{"formula": "glassy Si-C-H-N (22 at.% C, 22 at.% H and 11 at.% N, balance Si, mass density 2.372 g cm⁻³)", "xc": "r²SCAN+rVV10", "remark": "a learned potential made the glass", "average C Born effective charge Z* [e]": -2.50, "average H Born effective charge Z* [e]": -0.53, "average N Born effective charge Z* [e]": -2.87, "average Si Born effective charge Z* [e]": 2.17}
{"formula": "elemental tin (Sn)", "sg": "Pm-3m", "xc": "r²SCAN", "unscreened plasma frequency [eV]": 10.40, "rms Fermi velocity ⟨v_F²⟩^(1/2) [×10⁵ m/s]": 14.8, "ρ_0 × λ [×10⁻¹⁶ Ω m²]": 7.02}
{"formula": "Au1 Ba4 Pt1", "sg": "P4/mmm", "xc": "r²SCAN", "reflectance (λ = 450 nm) [%]": 14, "reflectance (λ = 550 nm) [%]": 45, "reflectance (λ = 633 nm) [%]": 61, "reflectance (λ = 650 nm) [%]": 63}
{"formula": "glassy Ge0.06Si0.15Te0.25Se0.54", "xc": "r²SCAN+rVV10", "remark": "a learned potential made the glass; its conductivities tend to be high", "κ_min (Cahill-Pohl, 300 K) [W m⁻¹ K⁻¹]": 0.23, "high-temperature amorphous limit of thermal conductivity (Cahill–Pohl) [W m⁻¹ K⁻¹]": 0.24, "longitudinal acoustic velocity [km s⁻¹]": 2.08, "transverse sound velocity [km s⁻¹]": 1.12}
{"formula": "cadmium polonide (CdPo)", "sg": "F-43m", "case": "electron transport", "xc": "r²SCAN + SOC", "remark": "The undoped crystal's own electrons and holes change the coefficient by 10 μV/K or more up to 10¹⁸ per cm³ at 300 K, up to 10¹⁹ at 600 K and up to 10¹⁹ at 900 K, and the second set's often at heavier doping and lower temperature too. Those values hang on the gap, and on giving electrons and holes the same relaxation time. r2SCAN can close a real gap. HSE06 gives these bands no gap", "(PF/τ)_max (300 K) [×10¹⁰ W/(m K² s)]": 1.1, "(PF/τ)_max (600 K) [×10¹⁰ W/(m K² s)]": 3.1, "(PF/τ)_max (900 K) [×10¹⁰ W/(m K² s)]": 9.0}
{"formula": "ordered Ge0.25Si0.75", "sg": "P3m1", "case": "+1.2% biaxial strain in the (0001) plane", "xc": "HSE", "calculated bandgap [eV]": 0.95}
{"formula": "Ag5 Ca4 Ge3", "sg": "Cm", "xc": "r²SCAN", "worst-axis ρ_0λ [×10⁻¹⁶ Ω m²]": 109}
{"formula": "Ta4Cr3", "sg": "Cmmm", "case": "V substituting for Ta (15-fold site), 1 in 16", "xc": "HSE", "substitutional energy [eV]": 0.64}
{"formula": "Cu1 Zn1", "sg": "Pnma", "xc": "r²SCAN", "reflection dip wavelength λ_dip [nm]": 430, "reflectance R(λ_dip) [%]": 33}
{"formula": "Si1 Tb1 Ti1", "sg": "P4/nmm", "xc": "r²SCAN", "formation energy [eV atom⁻¹]": -0.73}
{"formula": "Cd2 O7 Se2", "sg": "Cm", "case": "(112) face", "xc": "r²SCAN", "γ_surf [J m⁻²]": 0.39}
{"formula": "strontium metavanadate (SrV2O6)", "sg": "C2/m", "case": "Cl_O defect, site 4i at 0.32 0 0.85, in the growth that favours it most", "xc": "r²SCAN with HSE06 band edges", "remark": "further charges may be stable; The perfect crystal gains by a distortion that a defect or a carrier set off in another calculation, so it is probably unstable at 0 K, and these numbers are for the undistorted form", "defect formation energy ΔH_D,q (q = +1, E_F = E_V) [eV]": -1.68, "defect formation energy ΔH_D,q (q = 0, E_F = E_V) [eV]": 0.84}
{"formula": "Ba1 F7 Fe1 Mg1", "sg": "P21/c", "xc": "HSE", "size of the largest magnetic moment inside any iron atomic sphere [μ_B]": 4.08, "size of the largest magnetic moment inside any fluorine atomic sphere [μ_B]": 0.12}
{"formula": "Ba2 O6 Sr1 W1", "sg": "C2/m", "case": "p-type carriers", "xc": "r²SCAN + SOC", "thermopower S with 1e+18 carriers/cm³ at 300 K [uV/K]": 683, "thermopower S with 1e+19 carriers/cm³ at 300 K [uV/K]": 486, "thermopower S with 1e+20 carriers/cm³ at 300 K [uV/K]": 295, "thermopower S with 1e+21 carriers/cm³ at 300 K [uV/K]": 141}
{"formula": "BaCa6Mg", "sg": "R-3m", "xc": "r²SCAN", "T_lum (film thickness 10 nm) [%]": 57, "spectral extent of optical hyperbolicity [eV]": 0.00, "average interband ε₂ between 800 and 2500 nm": 33}
{"formula": "MoCu3", "sg": "P-1", "xc": "r²SCAN", "formation energy [eV atom⁻¹]": 0.04}